r2SCAN+rVV10 gives NiCo3Se8 in C2/m a single-layer work function Φ of 5.68 eV, a vertical distance between the top and bottom atoms of a layer of 2.74 Å, a center-to-center distance between adjacent layers in the bulk of 5.08 Å and a shortest interlayer contact distance d$_{min}$ of 3.25 Å.